| Formula | Symmetry | Method | vib. entropy (50 K) [J/(mol K)] | vib. entropy (100 K) [J/(mol K)] | vib. entropy (200 K) [J/(mol K)] | vib. entropy (298 K) [J/(mol K)] | vib. entropy (600 K) [J/(mol K)] | vib. entropy (1000 K) [J/(mol K)] |
|---|---|---|---|---|---|---|---|---|
| Ba3HfSn2O9 | P-3m1 | DFT-r2SCAN | 27 | 102 | 248 | 362 | 596 | 780 |
| Co4Nb2O9 | P-3c1 | r²SCAN+U | 15 | 69 | 194 | 300 | 528 | 711 |